Simulation summary

We ran PBEsol on Be2Pb2AsP3 (#160) and found that its unit cell volume (hexagonal axes) is 511.3 Å³ and its number of atoms in the cell is 24.
When Pa4PuO10 (#166) is calculated with r2SCAN, the conventional cell volume (hexagonal axes, 45 atoms) is 612.9 Å³ and the volume per atom is 13.62 Å³.
When FeNi2ZnAl2 (#6) is calculated with PET-OMat-S (machine-learned potential), the volume of the unit cell (12 atoms) is 143.3 Å³ and the volume per atom is 11.94 Å³.
We ran HSE06 on MgLa2GeO6 (R-3) and found that its conventional cell volume (hexagonal axes) is 350.2 Å³, its number of atoms in the cell is 30 and its volume per atom is 11.67 Å³.
We ran PBE on Mo2MnNi2Al10 (#8) and found that its unit cell volume (Z = 2) is 446.7 Å³.
When ZrPtSi (#216) is calculated with PBEsol, the volume of the conventional unit cell (12 atoms) is 223.3 Å³ and the volume per atom is 18.61 Å³.
When MgHg2Be2Te5 (#119) is calculated with r2SCAN, the unit cell volume is 592.6 Å³, the number of formula units Z is 2 and the volume per atom is 29.63 Å³.
When CrNbMo2O10 (#31) is calculated with r2SCAN+U, the unit cell volume is 476.6 Å³ and the number of atoms in the cell is 28.